[r²SCAN+rVV10] SnS2 (0001) covered by V2O5 (001): work of separation W_sep = 0.190 J m-2, minimum interfacial distance = 3.09 Å, interface dipole barrier = 0.521 eV
[r²SCAN+rVV10] rhombohedral Ga2O3 (01-12) covered by AlGaN2 (100) [wurtzite (11-20)]: work of separation W_sep = 3.63 J m-2, minimum interfacial distance = 1.81 Å, interface dipole barrier = -0.19 eV
[r²SCAN+rVV10] CsPbCl3 (100) covered by ZnTe (110): work of separation W_sep = 0.315 J m-2, minimum interfacial distance = 2.33 Å, interface dipole barrier = 0.974 eV
[r²SCAN+rVV10] Sb2Te3 (0001) covered by MgAu (100) (remark: this method failed a lab check: work of separation): work of separation W_sep = 0.96 J m-2